Within DFT-r2SCAN, CuPdOSe in P4/nmm, #129 is found to have an energy above hull of 476 meV/atom, a cohesive energy of 3.44 eV/atom, a states at Fermi level of 0.36 per eV per atom, an unenhanced Sommerfeld coefficient of 3.40 mJ/(mol K²) and a density of 7.15 g/cm³.
Within DFT-r2SCAN, Th<sub>2</sub>Au<sub>3</sub>Ga in Pmm2, #25 is found to have an energy above hull of 9 meV/atom, a cohesive energy of 4.93 eV/atom, a states at Fermi level of 0.58 per eV per atom, an unenhanced Sommerfeld coefficient of 8.28 mJ/(mol K²), a density of 13.73 g/cm³ and a formation energy with spin-orbit coupling of -0.803 eV/atom.
Within DFT-r2SCAN, Au7Zn2Al in C2/c is found to have an energy above hull of 12 meV/atom, a cohesive energy of 3.25 eV/atom, a states at Fermi level of 0.26 per eV per atom, an unenhanced Sommerfeld coefficient of 6.1 mJ/(mol K²), a density of 15.33 g/cm³ and a formation energy with spin-orbit coupling of -0.206 eV/atom.
Within r2SCAN+rVV10, CaLa2In3Te6 in C2/m is found to have an energy above hull of 139 meV/atom, a cohesive energy of 3.94 eV/atom, a states at Fermi level of 0.39 per eV per atom, an unenhanced Sommerfeld coefficient of 11.2 mJ/(mol K²), a density of 5.73 g/cm³ and a formation energy with spin-orbit coupling of -1.135 eV/atom.
Na<sub>2</sub>CrZrSe<sub>4</sub> in P2/m, #10 was studied in DFT-r2SCAN, where its energy above hull equals 28 meV/atom, its cohesive energy equals 4.00 eV/atom, its states at Fermi level equals 0.24 per eV per atom, its unenhanced Sommerfeld coefficient equals 4.48 mJ/(mol K²) and its density equals 4.68 g/cm³.
Within DFT-r2SCAN, Sr<sub>5</sub>Ga<sub>6</sub> in Cmmm, #65 is found to have an energy above hull of 18 meV/atom, a cohesive energy of 2.88 eV/atom, a states at Fermi level of 0.67 per eV per atom, an unenhanced Sommerfeld coefficient of 17.4 mJ/(mol K²) and a density of 4.34 g/cm³.
Within DFT-r2SCAN, Sr2AlZrS5 in Cmc21, orthorhombic is found to have an energy above hull of 65 meV/atom, a cohesive energy of 5.01 eV/atom, a states at Fermi level of 0.25 per eV per atom, an unenhanced Sommerfeld coefficient of 5.40 mJ/(mol K²) and a density of 3.66 g/cm³.
Nb<sub>3</sub>C<sub>2</sub> in Fddd, #70 was studied in DFT-r2SCAN, where its energy above hull equals 21 meV/atom, its cohesive energy equals 7.54 eV/atom, its states at Fermi level equals 0.54 per eV per atom, its unenhanced Sommerfeld coefficient equals 6.35 mJ/(mol K²) and its density equals 7.66 g/cm³.
Within DFT-r2SCAN, VZn<sub>3</sub> in P4/mmm, #123 is found to have an energy above hull of 0.0 meV/atom, a cohesive energy of 2.38 eV/atom, a states at Fermi level of 0.40 per eV per atom, an unenhanced Sommerfeld coefficient of 3.76 mJ/(mol K²) and a density of 7.38 g/cm³.
Within DFT-r2SCAN, La<sub>2</sub>CoGa in P2<sub>1</sub>/m, #11 is found to have an energy above hull of 138 meV/atom, a cohesive energy of 4.10 eV/atom, a states at Fermi level of 0.89 per eV per atom, an unenhanced Sommerfeld coefficient of 8.44 mJ/(mol K²) and a density of 6.64 g/cm³.
Within DFT-r2SCAN, CaPt<sub>3</sub>Al<sub>5</sub> in Pnma, #62 is found to have an energy above hull of 0.0 meV/atom, a cohesive energy of 5.16 eV/atom, a states at Fermi level of 0.32 per eV per atom, an unenhanced Sommerfeld coefficient of 6.75 mJ/(mol K²), a density of 8.16 g/cm³ and a formation energy with spin-orbit coupling of -1.025 eV/atom.
Within DFT-r2SCAN, VCrMnGa in F-43m, #216 is found to have an energy above hull of 10 meV/atom, a cohesive energy of 3.78 eV/atom, a states at Fermi level of 0.15 per eV per atom, an unenhanced Sommerfeld coefficient of 1.40 mJ/(mol K²) and a density of 7.27 g/cm³.
Within DFT-r2SCAN, Ba<sub>2</sub>Sr<sub>3</sub>Au<sub>2</sub> in C2/m, #12 is found to have an energy above hull of 15 meV/atom, a cohesive energy of 2.82 eV/atom, a states at Fermi level of 0.71 per eV per atom, an unenhanced Sommerfeld coefficient of 11.69 mJ/(mol K²), a density of 5.20 g/cm³ and a formation energy with spin-orbit coupling of -0.494 eV/atom.
As measured, Tl2Ba2CaCu2O8 (I4/mmm) has a density of 7.46 g/cm³. Within r2SCAN+U, Tl2Ba2CaCu2O8 in I4/mmm is found to have an energy above hull of 28 meV/atom, a states at Fermi level of 0.07 per eV per atom, an unenhanced Sommerfeld coefficient of 2.4 mJ/(mol K²), a density of 7.04 g/cm³ and a formation energy with spin-orbit coupling of -1.738 eV/atom.
NbFeSn in F-43m, #216 was studied in DFT-r2SCAN, where its energy above hull equals 86 meV/atom, its cohesive energy equals 4.81 eV/atom, its states at Fermi level equals 0.34 per eV per atom, its unenhanced Sommerfeld coefficient equals 2.43 mJ/(mol K²), its density equals 8.09 g/cm³ and its formation energy with spin-orbit coupling equals -0.026 eV/atom.
Hf<sub>5</sub>VFe<sub>4</sub> in P4/mmm, #123 was studied in DFT-r2SCAN, where its energy above hull equals 51 meV/atom, its cohesive energy equals 5.62 eV/atom, its states at Fermi level equals 0.33 per eV per atom, its unenhanced Sommerfeld coefficient equals 7.7 mJ/(mol K²), its density equals 12.05 g/cm³ and its formation energy with spin-orbit coupling equals -0.122 eV/atom.
Within DFT-r2SCAN, Ca<sub>2</sub>Ag<sub>3</sub>Ga<sub>4</sub>Al in P-4m2, #115 is found to have an energy above hull of 61 meV/atom, a cohesive energy of 3.10 eV/atom, a states at Fermi level of 0.41 per eV per atom, an unenhanced Sommerfeld coefficient of 9.7 mJ/(mol K²) and a density of 5.82 g/cm³.
W<sub>2</sub>Ga<sub>2</sub>Al<sub>7</sub> in C2/m, #12 was studied in DFT-r2SCAN, where its energy above hull equals 104 meV/atom, its cohesive energy equals 4.31 eV/atom, its states at Fermi level equals 0.28 per eV per atom, its unenhanced Sommerfeld coefficient equals 7.4 mJ/(mol K²), its density equals 6.56 g/cm³ and its formation energy with spin-orbit coupling equals -0.045 eV/atom.
LiNb<sub>2</sub>Cl<sub>6</sub> in C2/m, #12 was studied in r2SCAN+rVV10, where its energy above hull equals 25 meV/atom, its cohesive energy equals 4.27 eV/atom, its states at Fermi level equals 0.06 per eV per atom, its unenhanced Sommerfeld coefficient equals 1.26 mJ/(mol K²) and its density equals 3.58 g/cm³.
Within DFT-r2SCAN, Y<sub>4</sub>PS<sub>3</sub> in Cmmm, #65 is found to have an energy above hull of 1 meV/atom, a cohesive energy of 5.80 eV/atom, a states at Fermi level of 0.40 per eV per atom, an unenhanced Sommerfeld coefficient of 7.52 mJ/(mol K²) and a density of 4.64 g/cm³.
Sr<sub>8</sub>ON<sub>3</sub> in P6<sub>3</sub>mc, #186 was studied in r2SCAN+rVV10, where its energy above hull equals 102 meV/atom, its cohesive energy equals 3.68 eV/atom, its states at Fermi level equals 0.37 per eV per atom, its unenhanced Sommerfeld coefficient equals 10.3 mJ/(mol K²) and its density equals 3.84 g/cm³.
La<sub>2</sub>FeRh<sub>3</sub>As<sub>4</sub> in P-4m2, #115 was studied in DFT-r2SCAN, where its energy above hull equals 53 meV/atom, its cohesive energy equals 5.00 eV/atom, its states at Fermi level equals 0.42 per eV per atom, its unenhanced Sommerfeld coefficient equals 9.8 mJ/(mol K²) and its density equals 8.39 g/cm³.
Within DFT-r2SCAN, TaVW3 in Cmcm is found to have an energy above hull of 46 meV/atom, a cohesive energy of 7.38 eV/atom, a states at Fermi level of 0.51 per eV per atom, an unenhanced Sommerfeld coefficient of 6.00 mJ/(mol K²), a density of 16.6 g/cm³ and a formation energy with spin-orbit coupling of -0.065 eV/atom.
Within r2SCAN+U, FePtO4 in Cmmm is found to have an energy above hull of 21 meV/atom, a states at Fermi level of 0.41 per eV per atom, an unenhanced Sommerfeld coefficient of 5.76 mJ/(mol K²), a density of 8.13 g/cm³ and a formation energy with spin-orbit coupling of -1.069 eV/atom.
Within DFT-r2SCAN, Hf<sub>2</sub>PdZn<sub>16</sub> in R3m, #160 is found to have an energy above hull of 23 meV/atom, a cohesive energy of 2.31 eV/atom, a states at Fermi level of 0.27 per eV per atom, an unenhanced Sommerfeld coefficient of 12.2 mJ/(mol K²), a density of 9.05 g/cm³ and a formation energy with spin-orbit coupling of -0.187 eV/atom.
Ca<sub>2</sub>Y<sub>3</sub>Pt<sub>4</sub> in P2<sub>1</sub>/c, #14 was studied in DFT-r2SCAN, where its energy above hull equals 23 meV/atom, its cohesive energy equals 5.51 eV/atom, its states at Fermi level equals 0.53 per eV per atom, its unenhanced Sommerfeld coefficient equals 11.16 mJ/(mol K²), its density equals 8.82 g/cm³ and its formation energy with spin-orbit coupling equals -1.113 eV/atom.
Within DFT-r2SCAN, Ca6Ga2Al in Immm is found to have an energy above hull of 44 meV/atom, a cohesive energy of 2.72 eV/atom, a states at Fermi level of 0.74 per eV per atom, an unenhanced Sommerfeld coefficient of 15.66 mJ/(mol K²) and a density of 2.42 g/cm³.
CaAuIn in P-62m, #189 was studied in DFT-r2SCAN, where its energy above hull equals 10 meV/atom, its cohesive energy equals 3.39 eV/atom, its states at Fermi level equals 0.54 per eV per atom, its unenhanced Sommerfeld coefficient equals 3.78 mJ/(mol K²), its density equals 8.20 g/cm³ and its formation energy with spin-orbit coupling equals -0.771 eV/atom.
Within DFT-r2SCAN, Y5Mg4Cu in P4/mmm is found to have an energy above hull of 21 meV/atom, a cohesive energy of 3.25 eV/atom, a states at Fermi level of 0.75 per eV per atom, an unenhanced Sommerfeld coefficient of 17.7 mJ/(mol K²) and a density of 3.84 g/cm³.
Na<sub>2</sub>ZnGe in Cmcm, #63 was studied in DFT-r2SCAN, where its energy above hull equals 0.0 meV/atom, its cohesive energy equals 2.08 eV/atom, its states at Fermi level equals 0.06 per eV per atom, its unenhanced Sommerfeld coefficient equals 0.56 mJ/(mol K²) and its density equals 3.33 g/cm³.
Within DFT-r2SCAN, HfZrTiNi<sub>2</sub>Pd<sub>2</sub>As<sub>4</sub> in Pm, #6 is found to have an energy above hull of 21 meV/atom, a cohesive energy of 4.98 eV/atom, a states at Fermi level of 0.18 per eV per atom, an unenhanced Sommerfeld coefficient of 4.7 mJ/(mol K²), a density of 8.61 g/cm³ and a formation energy with spin-orbit coupling of -0.819 eV/atom.
Within DFT-r2SCAN, ordered Ba<sub>0.75</sub>Ca<sub>0.25</sub>Ag in P4/mmm, #123 is found to have an energy above hull of 40 meV/atom, a cohesive energy of 2.70 eV/atom, a states at Fermi level of 0.79 per eV per atom, an unenhanced Sommerfeld coefficient of 3.74 mJ/(mol K²) and a density of 5.80 g/cm³.